First-principles data

Calculations on amorphous Nb₀.₅Ta₀.₅O₂.₅ with r²SCAN+rVV10 (remark: a learned potential made the glass) yield a vibrational entropy at 300 K of 2.39 k_B per atom and a zero-point energy of 71.8 meV/atom. With r²SCAN+rVV10, we obtain for amorphous Hf88Al12 oxynitride with 50% N (remark: a learned potential made the glass) a vibrational entropy at 300 K of 2.41 k_B per atom and a zero-point energy of 70.0 meV/atom. Calculations on amorphous Al₀.₅₂Zr₀.₂Si₀.₁₉Mg₀.₀₉O₁.₆₅ with r²SCAN+rVV10 (remark: a learned potential made the glass) yield a vibrational entropy at 300 K of 1.77 k_B per atom and a zero-point energy of 87.8 meV/atom. Calculations on amorphous Ta₀.₅Ti₀.₃Nb₀.₂O₂.₃₅ with r²SCAN+rVV10 (remark: a learned potential made the glass) yield a vibrational entropy at 300 K of 2.36 k_B per atom and a zero-point energy of 72.4 meV/atom. Calculations on amorphous Fe₆₄P₂₀Ta₁₆ with r2SCAN (remark: a learned potential made the glass) yield a vibrational entropy at 300 K of 3.58 k_B per atom and a zero-point energy of 38.6 meV/atom. With r²SCAN+rVV10, we obtain for amorphous Ge₃₈Si₂₇Te₃₅ (remark: a learned potential made the glass) a vibrational entropy at 300 K of 4.43 k_B per atom and a zero-point energy of 33.3 meV/atom. With r2SCAN, we obtain for amorphous Ni₆₇Zr₃₃ (remark: a learned potential made the glass; some cells are partly ordered) a vibrational entropy at 300 K of 4.08 k_B per atom and a zero-point energy of 30.9 meV/atom. Calculations on amorphous Ta₅₃Zr₄₇ with r2SCAN (remark: a learned potential made the glass; some cells are partly ordered) yield a vibrational entropy at 300 K of 4.88 k_B per atom and a zero-point energy of 23.3 meV/atom. Calculations on amorphous B₁₀Fe₅₈Nb₁₆Si₁₆ with r2SCAN (remark: a learned potential made the glass) yield a vibrational entropy at 300 K of 3.18 k_B per atom and a zero-point energy of 45.0 meV/atom. Calculations on amorphous Zr50Ti42La8 oxide with r²SCAN+rVV10 (remark: a learned potential made the glass) yield a vibrational entropy at 300 K of 2.23 k_B per atom and a zero-point energy of 70.1 meV/atom. Calculations on amorphous C₂₂O₁₀Si₆₈ (2.239 g/cm3) with r²SCAN+rVV10 (remark: a learned potential made the glass) yield a vibrational entropy at 300 K of 1.94 k_B per atom and a zero-point energy of 78.5 meV/atom. Calculations on amorphous Zn₀.₆₉W₀.₁₇Ga₀.₁₄O₁.₄₁ with r²SCAN+rVV10 (remark: a learned potential made the glass) yield a vibrational entropy at 300 K of 2.74 k_B per atom and a zero-point energy of 64.3 meV/atom. Calculations on amorphous In₀.₆₅Ga₀.₃₅O₁.₅ with r²SCAN+rVV10 (remark: a learned potential made the glass) yield a vibrational entropy at 300 K of 2.59 k_B per atom and a zero-point energy of 63.6 meV/atom. With r²SCAN+rVV10, we obtain for amorphous Al₀.₅₆Hf₀.₄₄OxNy (N/(N+O) = 0.05) (remark: a learned potential made the glass) a vibrational entropy at 300 K of 1.98 k_B per atom and a zero-point energy of 80.0 meV/atom. With r²SCAN+rVV10, we obtain for amorphous Al₀.₇₉Ti₀.₁₄La₀.₀₇O₁.₅₇ (remark: a learned potential made the glass) a vibrational entropy at 300 K of 1.74 k_B per atom and a zero-point energy of 86.1 meV/atom. Calculations on amorphous B₃₂Co₅₇P₁₁ with r2SCAN (remark: a learned potential made the glass) yield a vibrational entropy at 300 K of 2.54 k_B per atom and a zero-point energy of 59.7 meV/atom. Calculations on amorphous In₀.₈₃Si₀.₁₇O₁.₅₈₅ with r²SCAN+rVV10 (remark: a learned potential made the glass) yield a vibrational entropy at 300 K of 2.54 k_B per atom and a zero-point energy of 68.2 meV/atom. Calculations on amorphous Hf₀.₇₄La₀.₁₇Si₀.₀₉OxNy (N/(N+O) = 0.3) with r²SCAN+rVV10 (remark: a learned potential made the glass) yield a vibrational entropy at 300 K of 2.54 k_B per atom and a zero-point energy of 68.0 meV/atom. With r²SCAN+rVV10, we obtain for amorphous Zn₀.₄₆In₀.₃₂Ga₀.₂₂O₁.₂₇ (remark: a learned potential made the glass) a vibrational entropy at 300 K of 2.68 k_B per atom and a zero-point energy of 61.2 meV/atom. With r²SCAN+rVV10, we obtain for amorphous Si₀.₅La₀.₃₃B₀.₁₇O₁.₇₅ (remark: a learned potential made the glass) a vibrational entropy at 300 K of 2.13 k_B per atom and a zero-point energy of 91.7 meV/atom. Calculations on amorphous Zr₀.₄₃Ta₀.₃₄Hf₀.₂₃O₂.₁₇ with r²SCAN+rVV10 (remark: a learned potential made the glass) yield a vibrational entropy at 300 K of 2.37 k_B per atom and a zero-point energy of 69.6 meV/atom. Calculations on amorphous Al₀.₇₂Ti₀.₁₅Te₀.₁₃O₁.₆₄ with r²SCAN+rVV10 (remark: a learned potential made the glass) yield a vibrational entropy at 300 K of 1.80 k_B per atom and a zero-point energy of 84.4 meV/atom. Calculations on amorphous Si₀.₈₇Mg₀.₁₃O₁.₈₇ with r²SCAN+rVV10 (remark: a learned potential made the glass; the cells have voids) yield a vibrational entropy at 300 K of 1.73 k_B per atom and a zero-point energy of 102 meV/atom. Calculations on amorphous Al₀.₄₆Hf₀.₃₂Si₀.₂₂O₁.₇₇ with r²SCAN+rVV10 (remark: a learned potential made the glass) yield a vibrational entropy at 300 K of 1.90 k_B per atom and a zero-point energy of 86.0 meV/atom.